According to r2SCAN+rVV10, HfNb4Se7Te3 (P3m1) has a volume of the conventional unit cell of 363.3 Å³ and a number of formula units Z of 1. At the HSE level, Si5C (P3m1) shows a unit-cell volume of 99.97 Å³, a number of atoms in the cell of 6 and a volume per atom of 16.66 Å³. At the GGA-PBE level, Ta2MoIn (Fm-3m) shows a cell volume V (Z = 4) of 291.7 Å³. According to r²SCAN, Ca2AlVO5 (Ima2) has a unit cell volume of 429.1 Å³ and a number of atoms in the cell of 36. At the MACE-MPA-0 (machine-learned potential) level, K3MoF6 (Fm-3m) shows a unit cell volume of 783.8 Å³, a number of atoms in the cell of 40 and a volume per atom of 19.59 Å³. According to SevenNet-l3i5 (machine-learned potential), BaHf3O6 (R32) (remark: doubtful: it relaxed to a cell whose proportions differ from the given one's by over 8%) has a cell volume V (hexagonal axes) of 417.1 Å³ and a number of atoms in the cell of 30. At the SevenNet-l3i5 (machine-learned potential) level, WTiN (R3m) shows a unit cell volume (hexagonal axes) of 107.5 Å³ and a number of formula units Z of 3. According to r2SCAN+U, CuCoV2O7 (P1) has a volume of the conventional unit cell of 131.0 Å³ and a number of formula units Z of 1. According to GGA-PBEsol, Zn2SSe (Cm) has a unit cell volume of 332.0 Å³ and a number of formula units Z of 4. At the r2SCAN+rVV10 level, Ba3Sb2 (R-3c) shows a unit cell volume (hexagonal axes) of 1535 Å³, a number of formula units Z of 6 and a volume per atom of 51.17 Å³. At the rigid-ion Morse (force field) level, Mg4SnSiO8 (F-43m) shows a unit cell volume (56 atoms) of 603.1 Å³. At the GGA-PBEsol level, Ni5TlAs (P4/mmm) shows a unit-cell volume (Z = 1) of 90.55 Å³. According to GGA-PBE, Ag5In3Sn4 (Pmm2) has a cell volume V (12 atoms) of 278.3 Å³. At the AM05 level, MoAu2Cu (P4/mmm) shows a cell volume (4 atoms) of 59.78 Å³. At the r²SCAN level, ZrAu2Al2 (P4/nmm) shows a unit cell volume of 181.4 Å³ and a number of formula units Z of 2. At the MACE-MPA-0 (machine-learned potential) level, BaMgZnGa2 (F222) shows a unit cell volume (Z = 12) of 1469 Å³. According to rigid-ion Morse (force field), BaMg2Ti2O7 (Cmm2) has a unit cell volume (48 atoms) of 573.5 Å³ and a volume per atom of 11.95 Å³. According to SOGGA11, Ag2PtCuAl2 (C2) (remark: doubtful: the cells may differ in a second way, such as a distortion that only some of them made, so their differences needn't come from the stated change) has a unit cell volume of 194.3 Å³ and a number of atoms in the cell of 12. At the r2SCAN+D3(BJ) level, Sc6Se3Te2O (C2/m) shows a unit cell volume of 486.0 Å³, a number of atoms in the cell of 24 and a volume per atom of 20.25 Å³. According to r²SCAN, MnFe2Hf3Sb6 (P-31m) has a unit cell volume (Z = 1) of 248.5 Å³. According to r²SCAN, Hg2MgSe2Te (Immm) has a cell volume of 294.1 Å³, a number of atoms in the cell of 12 and a volume per atom of 24.51 Å³. At the r²SCAN level, NiAs-type PtPb shows a volume of the unit cell of 89.76 Å³, a number of atoms in the cell of 4 and a volume per atom of 22.44 Å³. At the GGA-PBEsol level, YTlBr4 (Cmmm) shows a unit cell volume of 451.1 Å³, a number of atoms in the cell of 12 and a volume per atom of 37.59 Å³. At the GGA-PBEsol level, PtNi (R-3m) shows a unit cell volume (hexagonal axes) of 77.98 Å³, a number of atoms in the cell of 6 and a volume per atom of 13.00 Å³.